DFT results

Formula, Symmetry, System, Theory, Result
HfCr6Ge6, Amm2, -, r²SCAN, "sizes of spin moments (with spin-orbit coupling, Cr) 2.48 μB"
SnCoFeTa, F-43m, -, r²SCAN, plasma frequency 2.53 eV; rms Fermi velocity 3.93 ×10⁵ m/s; resistivity times mean free path 31.1 ×10⁻¹⁶ Ω m²; spin polarisation of current 99 %
Pt6AsS11, P2/m, temperature: 300, Boltzmann equation in r2SCAN, "mean lattice thermal conductivity at 300 K by the Boltzmann equation in r2SCAN 42.42 W/(m K); lattice thermal conductivity in r2SCAN at 300 K in the worst direction 2.61 W/(m K); ratio of the lattice thermal conductivity in r2SCAN at 300 K in the best direction to that in the worst 33.5; mean width of the phonons, as a share of their frequency, in r2SCAN at 300 K 0.3 %; share of the lattice thermal conductivity that is tunnelling between modes at 300 K by the Boltzmann equation in r2SCAN 0.47 %"
SnMg2LaN, P4/mmm, -, r²SCAN, "electrons per atom (filled shells, La 5d) 2.3; band centre from the Fermi level (filled shells, La 5d) -2.92 eV; electrons per atom (filled shells, La 4f) 0.2; band centre from the Fermi level (filled shells, La 4f) -2.16 eV; electrons per atom (filled shells, Sn 5s) 1.5; band centre from the Fermi level (filled shells, Sn 5s) -7.50 eV"